* 12H-Na2Ba6Ru2V2O17: r2SCAN meta-GGA unit cell volume (Z = 2) 879.3 Å³, volume per atom 15.16 Å³
* AlB5N6 in C2: HSE06 hybrid DFT unit cell volume 156.1 Å³, number of atoms in the cell 24
* Sr8Sb3As in Amm2: HSEsol unit cell volume 847.4 Å³, number of formula units Z 2
* In3TiSn2O6 in C2/m: r2SCAN meta-GGA unit cell volume 364.5 Å³, number of formula units Z 2
* BaAgSb in P6_3/mmc: r2SCAN meta-GGA unit cell volume 190.9 Å³, number of formula units Z 2, volume per atom 31.81 Å³
* PtCu2Al in I-4m2: HSE06 hybrid DFT unit cell volume (8 atoms) 105.6 Å³
* CSn3O8 in R3m: MACE-MPA-0 (machine-learned potential) unit cell volume (hexagonal axes, 36 atoms) 831.4 Å³
* ScAlN2 in R-3m: PET-OMat-S (machine-learned potential) unit cell volume (hexagonal axes) 119.9 Å³, number of formula units Z 3
* Ti2CrSi6 in C222: r2SCAN meta-GGA unit cell volume 476.3 Å³, number of formula units Z 4, volume per atom 13.23 Å³
* MnNi3 in R-3m: r2SCAN meta-GGA unit cell volume (hexagonal axes, 36 atoms) 403.2 Å³
* Tl3HoS3 in P21/m: r2SCAN+rVV10 unit cell volume 393.1 Å³, number of atoms in the cell 14
* MnSbTe in P3m1: r2SCAN+rVV10 unit cell volume 75.18 Å³, number of formula units Z 1
* YGaN2 in P-4m2: GGA-PBE unit cell volume 59.76 Å³, number of formula units Z 1
* Cs6ZnSb2Te in R-3m: r2SCAN+rVV10 unit cell volume (hexagonal axes, 30 atoms) 1606 Å³
* Mo6PtAl in Pm-3: GGA-PBEsol unit cell volume 120.5 Å³, number of atoms in the cell 8
* Ba3InCoO6 in R-3c: PBE+U unit cell volume (hexagonal axes) 1026 Å³, number of atoms in the cell 66, volume per atom 15.54 Å³
* U4Ru7As6 in Im-3m: r2SCAN meta-GGA unit cell volume (Z = 2) 581.7 Å³
* SrRuO3 in Pnma: MACE-MPA-0 (machine-learned potential) unit cell volume (Z = 4) 250.9 Å³
* montroydite (mercury monoxide) in Pnma: r2SCAN+D3(BJ) unit cell volume (8 atoms) 130.0 Å³
* Na2ThSb2 in P-3m1: r2SCAN meta-GGA unit cell volume 158.7 Å³, number of atoms in the cell 5
* ScTi2N3 in Immm: PET-MAD-S 1.6 (machine-learned potential) unit cell volume 121.0 Å³, number of atoms in the cell 12, volume per atom 10.08 Å³
* PbIn2S4 in Pnma: r2SCAN meta-GGA unit cell volume (28 atoms) 632.5 Å³
* AgCuAl2Se4 in I-42m: DFT-LDA unit cell volume 354.3 Å³, number of atoms in the cell 16
* cupric selenide in P-6m2: r2SCAN+rVV10 unit cell volume 117.5 Å³, number of atoms in the cell 6